DFT results

r2SCAN gives hexagonal V2Ba3O3S4 (P63) a dE_g/dP of -18.1 meV/GPa, a calculated band gap volume deformation potential of 0.89 eV, a calculated aV (lowest direct gap) of 0.88 eV, a normalized volume derivative of the magnetic moment, (V/M)(dM/dV) of 0.12 and a bulk modulus of 49.2 GPa.

r2SCAN gives monoclinic InSr2SbO6 (C2/m) an E above hull of 0.0 meV atom⁻¹, a cohesive energy of 4.98 eV/atom, a crystallographic density Dx of 6.30 g/cm3 and a ΔEf with SOC of -2.414 eV/atom. In experiments on InSr2SbO6 (cubic, Fm-3m), the density is 6.34 g/cm³.

r2SCAN gives monoclinic Pd8Si2S (C2/m) a mean Bader charge on palladium atoms of -0.20 e, a mean Bader charge on silicon atoms of 1.01 e and a mean Bader charge on sulfur atoms of -0.45 e.

r2SCAN+rVV10 predicts that trigonal C7H3N2NaO6 (P3121) has a dNN(C–H) of 1.08 Å, a dNN(O–N) of 1.22 Å, a dNN(C–O) of 1.26 Å, a distance between nearest carbon atoms of 1.38 Å and a dNN(Na–O) of 2.29 Å.

r2SCAN's bands fitted to HSE06's (with spin-orbit coupling) predicts that monoclinic intermetallic Rb2GaAlSn4 (P21) (temperature: 900, bands: hse06, carriers: holes, doping: 19) has a SOC-included HSE06 gap of the input bands of 0.78 eV.

r2SCAN predicts that tetragonal intermetallic FePt2Be (P4/mmm) has an EFG Vzz (Fe) of 4.01 ×10²¹ V/m², an asymmetry parameter η of the Fe EFG tensor of 0.00, an EFG Vzz (Be) of -0.07 ×10²¹ V/m², an asymmetry parameter η of the Be EFG tensor of 0.00, a Be quadrupolar coupling constant CQ (absolute value) of 0.093 MHz and a highest-frequency Be NQR line of 0.047 MHz.

r2SCAN with HSE06 band edges gives a Zn monovacancy in cubic Zn4P6ON12 (I-43m) (in equilibrium with the phases into which the crystal would decompose) a defect formation energy of the +2 charge state for EF at the valence band edge of 4.14 eV, a defect formation energy of the +1 charge state for EF at the valence band edge of 5.38 eV, a defect formation energy of the -1 charge state for EF at the valence band edge of 6.15 eV and a defect formation energy of the -2 charge state for EF at the valence band edge of 7.67 eV.

r2SCAN+rVV10 gives tetragonal intermetallic La2AgBi (P4/mmm) a modulus of rigidity of 21.7 GPa, a Young's modulus of 57.8 GPa, a Poisson ratio of 0.33, a crystallographic density Dx of 8.29 g/cm3, a bulk modulus of 56.6 GPa and a universal anisotropic index of 0.43.

r2SCAN gives a (1 1 0)-oriented cubic intermetallic HoHg surface (Pm-3m) (terminated by HoHg over HoHg) a work function Φ of 3.68 eV.

HSE06 + spin-orbit coupling gives electrons in orthorhombic barium antimonide (Ba5Sb4) (Cmce) a Seebeck coefficient (1e+18 cm⁻³ doping, 300 K) of -682 μV/K, a Seebeck coefficient (1e+19 cm⁻³ doping, 300 K) of -484 μV/K, a Seebeck coefficient (1e+20 cm⁻³ doping, 300 K) of -290 μV/K and a Seebeck coefficient (1e+21 cm⁻³ doping, 300 K) of -115 μV/K.

DD-RSH-CAM predicts that Ga substituting for Li in ferroelectric lithium niobate (remark: further charges may be stable) has a zero-phonon energy for hole capture at a centre of charge +1 of 4.84 eV, a relaxation energy for hole capture in charge state +1 of 0.85 eV, an average phonon energy ⟨ħω⟩ for hole trapping at a defect of charge +1 of 95 meV, a Huang–Rhys factor (lower bound) for hole capture in the +1 charge state of 8.9, a classical activation energy for non-radiative capture of a hole by the defect with charge +1 of 4.71 eV and a peak emission energy Eem for hole capture at charge +1 (if radiative) of 4.00 eV.

r2SCAN predicts that cubic gadolinium magnesium carbide (Gd6Mg23C) (Fm-3m) has a modulus of rigidity of 26.7 GPa, a Young's modulus of 66.1 GPa, a Poisson ratio of 0.24, a crystallographic density Dx of 3.47 g/cm3, a bulk modulus of 42.1 GPa and a universal anisotropic index of 0.75.

HLE17 gives Ni5Ir (P4/mmm) an average DOS within approximately ±0.2 eV of the Fermi level of 1.326 states/eV per atom, a spin polarization ratio near the Fermi energy of -70.76 % and a maximum spin magnetic moment on a single atom of 0.750 μB.

r2SCAN+rVV10 predicts that monoclinic HfTe3 (hafnium tritelluride) (P21/m) (at 300 K) (remark: metallic, and in good metals electrons carry most of the heat; the lattice part leaves out scattering by electrons, so may be too high) has a κe at 300 K (Wiedemann–Franz, r2SCAN) of 6.1 W m⁻¹ K⁻¹, a phononic part of the thermal conductivity of 3.7 W m⁻¹ K⁻¹, an isotope-pure lattice thermal conductivity (LTC) of 3.7 W m⁻¹ K⁻¹, a lattice thermal conductivity κL for 100 nm grains of 2.6 W m⁻¹ K⁻¹, a thermal diffusivity of the lattice of 2.6 mm²/s, a volumetric heat capacity at constant volume of 1.39 MJ/(m³ K) and a heat-capacity-weighted anharmonic phonon linewidth as a percentage of frequency of 1.5.

r2SCAN gives Ba2Ag4SbAs3 (P-4m2) a heat of formation of -0.56 eV/atom.

r2SCAN gives tetragonal Rh5Mg2GeP2 (P4/mbm) a hyperbolic window width of 0.00 eV and an average interband dielectric loss factor ε″ over the 800–2500 nm band of 31.

r2SCAN+U gives LiTl2NpCl6 (P21/c) a size of the spin moment per neptunium atom with spin-orbit interaction included of 3.57 μB and a total spin mag. moment incl. SO coupling of 3.88 μB per formula unit.

r2SCAN+U predicts that a (1 1 0)-oriented pyroxene NaGe2VO6 surface (terminated by GeO over O) has a surface relaxation Δz of the outer O atoms (relative to the slab center, outward positive) of -0.11 Å and a surface relaxation Δz of the outer Ge atoms (relative to the slab center, outward positive) of 0.21 Å.

HSE06 gives Tb2Ti2O7 (Fd-3m) (remark: 4f levels left out) a calculated Eg^dir of 4.50 eV.

r2SCAN gives tetragonal intermetallic Sc2PdAl (P4/mmm) a Sc 3d contribution to N(EF) in states per eV per Sc atom of 0.47, a Pd 4d contribution to N(EF) in states per eV per Pd atom of 0.17 and an Al 3p contribution to N(EF) in states per eV per Al atom of 0.22.

r2SCAN predicts that rhombohedral intermetallic SrPt6Ga12 (R-3m) has a plasma frequency of 2.02 eV, a √⟨v_F²⟩ of 4.12 ×10⁵ m/s, an interconnect figure of merit ρλ of 54.1 ×10⁻¹⁶ Ω m², a minimum plasma frequency of 1.95 eV, a largest intraband plasma frequency of 2.05 eV and a figure of merit ρλ along the optimal transport axis of 52.6 ×10⁻¹⁶ Ω m².

r2SCAN+rVV10 predicts that P42/mnm TaO2(100) on Pm-3m CsPbCl3(110) has a shortest interatomic distance across the interface of 2.48 Å and an interface dipole Δ of 1.01 eV.

r2SCAN+U+rVV10 predicts that Ba5SrNd2Fe4O15 (Cc) (remark: 4f levels left out) has a calculated Eg^dir of 2.79 eV.

r2SCAN gives tetragonal intermetallic Pd5CuAg2 (I4/mmm) a per-atom electron population of the occupied Pd(4d) states of 9.4, an EF-referenced center of mass of the occupied Pd 4d partial DOS of -2.14 eV, a per-atom electron population of the occupied Cu(3d) states of 9.8, an EF-referenced center of mass of the occupied Cu 3d partial DOS of -1.78 eV, a per-atom electron population of the occupied Ag(4d) states of 9.8 and an EF-referenced center of mass of the occupied Ag 4d partial DOS of -4.21 eV.

r2SCAN+rVV10 predicts that monoclinic yttrium sulfide (Y3S5) (P21/m) has a crystallographic density Dx of 3.94 g/cm3, a decomposition energy (negative if stable) of 9 meV atom⁻¹ and a cohesive energy of 5.82 eV/atom.

r2SCAN predicts that orthorhombic cobalt diselenide has a saturation magnetization of 0.22 T and a spin polarisation at the Fermi level of 100 %.

PET-OMat-S (machine-learned potential) gives rhombohedral thallium indium iodide (TlIn4I5) (R-3m) a B0 of 13 GPa.

HSE06 predicts that a defect pair of Ca substituting for Ga and F substituting for O in β-gallium oxide (remark: shallow levels aren't counted) has a maximum stable defect charge q of 1 e and a lowest stable q of 0 e.

r2SCAN gives tetragonal intermetallic Sc4PdAg3 (P4/mmm) (remark: metallic, and in good metals electrons carry most of the heat) an electronic thermal conductivity from the Wiedemann–Franz law at 300 K of 36 W m⁻¹ K⁻¹, a bulk/shear modulus ratio of 2.80, a longitudinal speed of sound of 4.65 km/s, a transverse acoustic velocity of 2.29 km/s, a Debye velocity of 2.57 km/s, a θD of 285 K and a minimum lattice thermal conductivity κ_min of 0.71 W m⁻¹ K⁻¹.

r2SCAN with HSE06 band edges gives a crystalline Mo3Zr/amorphous ZrO2 stack (remark: a learned potential made the glass; doubtful) a p-type barrier height of 4.078 eV.

r2SCAN+rVV10 gives rhombohedral magnesium gallium telluride (MgGa2Te4) (R-3m) a Ga quadrupolar coupling constant CQ (absolute value) of 21.8 MHz and a highest-frequency Ga NQR line of 10.9 MHz.

r2SCAN+U+rVV10 predicts that triclinic manganese fluoride (MnF6) (P-1) has an electron effective mass at 9° from the c axis of 2.4 m0 and a me* at 10° from b of 12 m0.